GeTiO4 (space group #115) was studied in PBE, where its unit cell volume equals 61.42 Å³ and its number of formula units Z equals 1.

Pb6SeS5 (space group #12) was studied in r²SCAN+rVV10, where its unit cell volume (Z = 2) equals 640.1 Å³.

Tl3VSe3S (space group #160) was studied in r²SCAN+SOC, where its volume of the conventional unit cell (hexagonal axes) equals 698.0 Å³ and its number of formula units Z equals 3.

Within SevenNet-l3i5 (machine-learned potential), Hf3SnO8 (space group #15) is found to have a unit cell volume (48 atoms) of 551.4 Å³.

Within r2SCAN, Na2NiO2 (space group #71) is found to have a conventional cell volume (10 atoms) of 121.3 Å³.

C15 TaV2 was studied in MACE-MPA-0 (machine-learned potential), where its cell volume (Z = 8) equals 363.4 Å³.

Within PBEsol, NiCoAl5 (space group #123) is found to have a unit-cell volume (Z = 1) of 98.50 Å³.

Within r²SCAN+rVV10, Ti2N2BrF (space group #11) is found to have a volume of the conventional unit cell (12 atoms) of 187.4 Å³.

Nb2Se3Te (space group #156) was studied in PBE+D3(BJ), where its unit cell volume equals 130.1 Å³ and its number of formula units Z equals 1.

In2Ge3Sb2 (space group R-3m) was studied in r²SCAN+rVV10, where its unit cell volume (hexagonal axes) equals 567.6 Å³, its number of formula units Z equals 3 and its volume per atom equals 27.03 Å³.

Within r2SCAN, Mg2Rh3Sb (space group P-3m1) is found to have a volume of the unit cell (6 atoms) of 91.44 Å³.

Within PBEsol+D3(BJ), gray As (space group #166) is found to have a volume of the unit cell (hexagonal axes) of 119.0 Å³ and a number of atoms in the cell of 6.

wurtzite CdS was studied in r2SCAN, where its conventional cell volume (Z = 2) equals 101.9 Å³.

TlIrCl6 (space group R-3m) was studied in r²SCAN+rVV10, where its unit cell volume (hexagonal axes, 24 atoms) equals 718.8 Å³.

Within r²SCANh, CeCrOsO6 (space group #149) is found to have a cell volume V (Z = 1) of 109.4 Å³.

KTh2ZrAs4 (space group #166) was studied in r2SCAN, where its unit cell volume (hexagonal axes) equals 663.6 Å³, its number of formula units Z equals 3 and its volume per atom equals 27.65 Å³.